[r²SCAN] orthorhombic Cu1 Si1 Zr1 (201) in #62: γ_surf = 2.12 J/m^2
[r²SCAN] Dy2O3 in P-3m1: frequency of the most intense Raman mode = 515 1/cm, ⟨ε∞⟩ = 4.17 [expt.: Dy2O3 (Ia-3): electronic permittivity = 3.42 (optical region, evaporated thin film)]
[RPBE] NbMo5 in Cmmm, (001) surface (remark: on the NbMo2 side of (001), next to Mo and Nb, at a higher saddle than the lowest, with the bond at 1.18 Å): RPBE transition-state energy for N₂ dissociation = -0.187 eV
[r²SCAN] U2Ti in P6/mmm: mass per unit volume = 16.00 g/cm^3, E_hull (compound itself excluded from the hull) = -99 meV atom⁻¹, E_coh = 5.30 eV atom⁻¹, electronic DOS g(EF) = 1.39 per eV per atom [expt.: density = 15.2 g/cm³]
[r²SCAN] orthorhombic S1 Sc2 Zn1 in #63: average Bader volume per Sc atom = 11.9 Å^3, average Bader volume per Zn atom = 24.8 Å^3, average Bader volume per S atom = 25.4 Å^3
[r²SCAN] hexagonal Au6 Ga4 Sr1 in #187: shear modulus = 21.7 GPa, modulus of elasticity = 60.8 GPa, Poisson's ratio ν = 0.40, mass per unit volume = 12.4 g/cm^3, bulk modulus −V(∂P/∂V) = 101 GPa, Ranganathan–Ostoja-Starzewski anisotropy index = 0.34
[r²SCAN] rhombohedral Ag1 Ir1 La2 O6 in #148: 5d orbital population per Ir atom (occupied states) = 6.4, iridium 5d band centre (filled states only, valence band top at zero) = -4.36 eV, 2p orbital population per O atom (occupied states) = 4.8, oxygen 2p band centre (filled states only, valence band top at zero) = -3.60 eV
[HSE06] TaZrVN3 in P3: DOS within ~0.4 eV of EF = 0.226 states/eV per atom
[r²SCAN] orthorhombic Cu2 Rh1 Sr2 in #71: ρλ along the worst axis = 35.9 ×10⁻¹⁶ Ω m²
[r²SCAN] orthorhombic Al8 Cs1 Rh10 Te2 in #38 (remark: the magnetic order is undecided): magnetic moment per atom = 0.01 μB per atom
[PBEsol] cubic Co2 Nb1 Zn1 in #225, (001) biaxial strain, ε = +1.2% (remark: without LO-TO splitting): highest-frequency Γ mode without LO–TO splitting = 234 1/cm
[WC] tetragonal Ba2 Cd1 H6 in #139: enthalpy of formation = -0.50 eV atom⁻¹